Simulation summary

- CoInK2O4 (space group Cm): r2SCAN meta-GGA cell volume (Z = 2) 294.6 Å³
- Ba3O8Sb2 (space group R-3m): r2SCAN meta-GGA conventional cell volume (hexagonal axes, Z = 3) 685.6 Å³
- CoFe (space group Pm-3m): MEAM (force field) cell volume 23.36 Å³, number of formula units Z 1, volume per atom 11.68 Å³
- Co2PAs (space group Pmn21): SevenNet-l3i5 (machine-learned potential) conventional cell volume 99.20 Å³, number of formula units Z 2
- Ag3Bi3GaSc (space group P4/nmm): r²SCAN+rVV10 volume of the conventional unit cell (Z = 4) 730.9 Å³
- MnV2O4 (space group I41/a): r²SCAN+U cell volume 310.5 Å³, number of formula units Z 4
- AlOSc3 (space group Pm-3m): AM05 cell volume V 81.91 Å³, number of formula units Z 1
- P2SrTh (space group R-3m): r²SCAN+rVV10 unit-cell volume (hexagonal axes) 329.6 Å³, number of atoms in the cell 12, volume per atom 27.47 Å³